Simulation summary

r2SCAN+rVV10 gives Mg3MoO6 (R3) a least principal strain coefficient in a field along the polar axis of 0.9 pC/N, a largest coupling of a shear thickness vibration of 12.1 %, a largest transverse coefficient e31,f of a clamped film of 1.24 C/m² and a largest harvesting figure e31,f²/ε of 10.1 GPa.